Q: What does r²SCAN give for BaRhPt2In4 [R-3m]?
A: The minimum platinum–indium bond distance d_min is 2.76 Å, the minimum rhodium–indium bond distance d_min is 2.80 Å and the minimum barium–indium bond distance d_min is 3.52 Å.

Task: estimate the r²SCAN result for monoclinic BaNi2Sn2 [C2/m, #12].
Answer: minimum nickel–tin bond distance d_min 2.52 Å and minimum barium–nickel bond distance d_min 3.25 Å

Q: What does r²SCAN give for orthorhombic Cs2RbCaF5 [Immm, #71]?
A: The minimum calcium–fluorine bond distance d_min is 2.20 Å, the minimum cesium–fluorine bond distance d_min is 2.91 Å and the minimum rubidium–fluorine bond distance d_min is 3.21 Å.

Q: What does r2SCAN+U give for AgNiPuO6 [P-31c]?
A: The minimum plutonium–oxygen bond distance d_min is 2.00 Å, the minimum nickel–oxygen bond distance d_min is 2.01 Å and the minimum silver–oxygen bond distance d_min is 2.20 Å.

Q: What does r2SCAN+rVV10 give for triclinic C16H14N6O [P-1, #2]?
A: The minimum hydrogen–oxygen bond distance d_min is 0.99 Å, the minimum carbon–hydrogen bond distance d_min is 1.08 Å, the minimum carbon–nitrogen bond distance d_min is 1.33 Å, the minimum carbon–oxygen bond distance d_min is 1.34 Å, the minimum N–N interatomic distance is 1.35 Å and the minimum C–C interatomic distance is 1.37 Å.

Q: What does r²SCAN give for triclinic K2Np3O8(TeO3)2 [P-1, #2]?
A: The minimum neptunium–oxygen bond distance d_min is 1.79 Å, the minimum tellurium–oxygen bond distance d_min is 1.87 Å and the minimum potassium–oxygen bond distance d_min is 2.77 Å.

Q: What does r2SCAN+U+rVV10 give for monoclinic CrSbF10 [P2_1/c, #14]?
A: The minimum chromium–fluorine bond distance d_min is 1.68 Å and the minimum antimony–fluorine bond distance d_min is 1.86 Å.

Q: What does r²SCAN give for triclinic LiZnBO3 [P-1, #2]?
A: The minimum boron–oxygen bond distance d_min is 1.37 Å, the minimum lithium–oxygen bond distance d_min is 1.91 Å and the minimum zinc–oxygen bond distance d_min is 1.91 Å.

Q: What does r²SCAN give for Mg2SnGeP4 [I-4]?
A: The minimum germanium–phosphorus bond distance d_min is 2.34 Å, the minimum tin–phosphorus bond distance d_min is 2.52 Å and the minimum magnesium–phosphorus bond distance d_min is 2.53 Å.

Task: estimate the r²SCAN result for hexagonal Dy5Si3C [P6_3/mcm, #193].
Answer: minimum dysprosium–carbon bond distance d_min 2.47 Å and minimum dysprosium–silicon bond distance d_min 3.00 Å

Task: estimate the r²SCAN result for tetragonal Ti2TaAl5 [I4/mmm, #139].
Answer: minimum titanium–aluminum bond distance d_min 2.75 Å and minimum tantalum–aluminum bond distance d_min 2.78 Å

Q: What does r²SCAN give for rhombohedral NaHfAsSe [R3m, #160]?
A: The minimum hafnium–arsenic bond distance d_min is 2.65 Å, the minimum hafnium–selenium bond distance d_min is 2.78 Å and the minimum sodium–arsenic bond distance d_min is 2.99 Å.